Cs2KOsO6 in P1 | DFT (r2SCAN) | formation energy per atom: -1.4 eV per atom
Be3SiB2 in Ia-3 | r2SCAN+rVV10 | formation energy per atom: -0.1 eV per atom
AuGaAl in F-43m | DFT (r2SCAN) | formation energy per atom: -0.4 eV per atom
TlGeTe2 in C2/c | r2SCAN+rVV10 | formation energy per atom: -0.2 eV per atom
WSiC2 in P6_3mc | LAK (remark: doubtful: it includes the strain energy of another functional's geometry) | formation energy per atom: 0.3 eV per atom
Ho6IrAu2 in P-62m | DFT (r2SCAN) | formation energy per atom: -0.7 eV per atom
Hf3Si2 in P4/mbm | DFT (r2SCAN) | formation energy per atom: -0.8 eV per atom
PbMg(CO3)2 in R32 | r2SCANh | formation energy per atom: -1.8 eV per atom
U5Ga3N in P6_3/mcm | DFT (r2SCAN) | formation energy per atom: -0.4 eV per atom
Mo2O3 in R-3c | r2SCAN+U+rVV10 | formation energy per atom: -1.9 eV per atom
SmMnC2 in Amm2 | DFT (r2SCAN) | formation energy per atom: -0.3 eV per atom
FeVMoO7 in R3 | PBE+U | formation energy per atom: -2.0 eV per atom
Nb2HfC in P6_3/mmc | DFT (PBEsol) | formation energy per atom: -0.3 eV per atom
CH4O2Se in P-1 | revPBE+D3 | formation energy per atom: -0.4 eV per atom
SrPdO2 in P4/mmm | hybrid DFT (HSE06) | formation energy per atom: -1.7 eV per atom
SrCd2As2 in P-3m1 | DFT-LDA | formation energy per atom: -0.6 eV per atom